Calculated properties

Al$_3$B$_5$Sb$_8$ (P3m1, No. 156) by PBE+D3(BJ) -> unit cell volume 328.2 Å³, number of atoms in the cell 16
MgIn$_2$SeS$_2$Te (P1, No. 1) by PBEsol -> unit cell volume 196.6 Å³, number of atoms in the cell 7, volume per atom 28.08 Å³
La$_2$Pd$_3$CuZn$_4$ (P-4m2, No. 115) by r2SCAN -> unit cell volume 191.4 Å³, number of formula units Z 1
SrMgZr$_2$N$_4$ (R-3m, No. 166) by r2SCAN -> unit cell volume (hexagonal axes, 24 atoms) 311.3 Å³, volume per atom 12.97 Å³
LiHgBO3 (P-6) by r2SCAN -> unit cell volume 202.1 Å³, number of atoms in the cell 18
Hf$_2$CSe (R3m, No. 160) by PBEsol -> unit cell volume (hexagonal axes) 184.9 Å³, number of atoms in the cell 12, volume per atom 15.41 Å³
In3P2As (P3m1) by r2SCAN -> unit cell volume (6 atoms) 159.8 Å³, volume per atom 26.63 Å³
Hf$_2$TiRh$_9$ (P-3m1, No. 164) by HSE06 -> unit cell volume (12 atoms) 174.1 Å³
MgHg$_2$Zn$_2$Te$_5$ (C2, No. 5) by PET-OMat-S (machine-learned potential) -> unit cell volume 667.7 Å³, number of formula units Z 2, volume per atom 33.38 Å³
Sc$_2$CoGe$_2$ (C2/m, No. 12) by r2SCAN -> unit cell volume (Z = 4) 339.8 Å³
Ni2In-type Mg$_2$Sn by PET-MAD-S 1.6 (machine-learned potential) -> unit cell volume 139.8 Å³, number of formula units Z 2
CaV$_2$O$_5$ (Pmmn, No. 59) by r²SCAN+U -> unit cell volume 200.0 Å³, number of atoms in the cell 16
Ta$_2$Sn$_3$SSe$_9$ (P3m1, No. 156) by rev-vdW-DF2 -> unit cell volume 362.3 Å³, number of atoms in the cell 15
Cd4Hg2SeS5 (P3m1) by PBEsol -> unit cell volume (12 atoms) 305.5 Å³
CoRuCuAl$_3$ (I4/mmm, No. 139) by PBEsol -> unit cell volume 299.5 Å³, number of formula units Z 4
ordered Zn$_{0.5}$Cd$_{0.5}$O (P4/mmm, No. 123) by r2SCAN -> unit cell volume 46.27 Å³, number of atoms in the cell 4
Ti$_3$PdC$_2$ (P6$_3$/mmc, No. 194) by r2SCAN -> unit cell volume (12 atoms) 145.9 Å³, volume per atom 12.16 Å³
Co$_2$PoI$_5$ (P1, No. 1) by r²SCAN+rVV10 -> unit cell volume (Z = 2) 490.4 Å³
TiWCoNi (Pmmm) by PBEsol -> unit cell volume (4 atoms) 50.61 Å³, volume per atom 12.65 Å³
Ag$_2$GaAlTe$_4$ (I-4, No. 82) by r2SCAN -> unit cell volume 491.4 Å³, number of formula units Z 2, volume per atom 30.71 Å³
K$_3$AlGa$_2$Sb$_3$H$_3$ (Cm, No. 8) by r2SCAN -> unit cell volume 619.5 Å³, number of formula units Z 2, volume per atom 25.81 Å³
SrNi$_2$O$_4$Br (P2$_1$/m, No. 11) by r²SCAN+rVV10 -> unit cell volume 251.8 Å³, number of formula units Z 2, volume per atom 15.74 Å³
AgAsSe$_2$ (R-3m, No. 166) by LAK -> unit cell volume (hexagonal axes, 12 atoms) 277.2 Å³, volume per atom 23.10 Å³
Zr4Hf3N7 (C2/m) by MACE-MPA-0 (machine-learned potential) -> unit cell volume (28 atoms) 335.9 Å³
ordered Rb$_{0.5}$Li$_{0.5}$Br (P4/nmm, No. 129) by r2SCAN -> unit cell volume (8 atoms) 247.6 Å³, volume per atom 30.95 Å³
TiOF$_2$·2H$_2$O (P2$_1$, No. 4) by r²SCAN+rVV10 -> unit cell volume 166.0 Å³, number of formula units Z 2
La$_2$BiAlO$_6$ (C2/m, No. 12) by r2SCAN -> unit cell volume (20 atoms) 275.0 Å³
Hf$_4$BC$_3$ (Pm-3m, No. 221) by revTPSS -> unit cell volume (Z = 1) 101.2 Å³
Fe$_2$Co$_3$ (P3m1, No. 156) by r2SCAN -> unit cell volume 112.6 Å³, number of formula units Z 2
AgYS$_2$ (Fd-3m, No. 227) by r2SCAN -> unit cell volume (Z = 16) 1386 Å³
Fe$_3$Zn$_3$Ge$_4$ (Im-3m, No. 229) by r2SCAN -> unit cell volume 621.6 Å³, number of formula units Z 4, volume per atom 15.54 Å³
Sn2O (I41/amd) by MACE-MPA-0 (machine-learned potential) -> unit cell volume 235.6 Å³, number of atoms in the cell 12